Q: What does PBE0 give for bixbyite In2O3 in Ia-3 (remark: of the electrons alone, at long wavelengths)?
A: The refractive index is 2.00 and the birefringence is 0.000.
As measured, In2O3 (Ia-3) has a refractive index of 1.95 (at 1250 nm).